NbWMo2S8 (space group Pmm2) by PBE+D3(BJ) → unit cell volume (Z = 1) 210.5 Å³
lead hafnate (PbHfO3) (space group Pbam) by DFT-r2SCAN → unit cell volume (Z = 8) 562.8 Å³
Bi2Ag3Cs3 (space group R-3m) by DFT-r2SCAN → unit cell volume (hexagonal axes) 937.0 Å³, number of atoms in the cell 24
RbNbCl6 (space group R-3m) by DFT-r2SCAN → unit cell volume (hexagonal axes, 24 atoms) 703.9 Å³
BiCo2Ti8 (space group C2/m) by DFT-r2SCAN → unit cell volume (Z = 2) 365.9 Å³, volume per atom 16.63 Å³
PtNi2Fe4 (space group I41/amd) by DFT-r2SCAN → unit cell volume (56 atoms) 679.3 Å³
Ir2YMg2 (space group I4/mmm) by MS0 → unit cell volume 194.2 Å³, number of atoms in the cell 10
Al7YN8 (space group P3m1) by CHGNet 0.3.0 (machine-learned potential) → unit cell volume 184.5 Å³, number of atoms in the cell 16
GaFe2Sb (space group P21) by SevenNet-0 (machine-learned potential) → unit cell volume (8 atoms) 116.2 Å³
LaS2 (space group Pnma) by MACE-MPA-0 (machine-learned potential) → unit cell volume (Z = 8) 556.8 Å³, volume per atom 23.20 Å³
α-titanium by DFT-r2SCAN → unit cell volume (2 atoms) 34.62 Å³
NbTe2H (space group R3m) by r2SCAN+D3(BJ) → unit cell volume (hexagonal axes) 244.2 Å³, number of formula units Z 3
AlHf4P (space group P4/mcc) by DFT-r2SCAN → unit cell volume 226.0 Å³, number of atoms in the cell 12, volume per atom 18.83 Å³
Pt6Ba2GeSi (space group C2/m) by DFT-r2SCAN → unit cell volume 427.4 Å³, number of formula units Z 2
LaSc4AlN6 (space group C2/m) by MACE-MPA-0 (machine-learned potential) → unit cell volume 293.1 Å³, number of atoms in the cell 24
CuZn2CoS4 (space group I-42m) by DFT-r2SCAN → unit cell volume (16 atoms) 296.5 Å³